DFT results

| crystal | system | method | MLIP work of adhesion Wad with Ni(111) (MLIP-relaxed structure, no DFT relaxation) [J/m^2] | MLIP wetting ratio with Ni(111) (MLIP-relaxed structure, no DFT relaxation) | γ_int with Ni(111) (MLIP energy and relaxation, not DFT-relaxed) [J/m^2] |
|---|---|---|---|---|---|
| 413 MAX phase AlTi4N3 | partner: Ni(111) | a learned potential, on a structure that it relaxed and DFT didn't | 1.58 | 0.33 | 3.01 |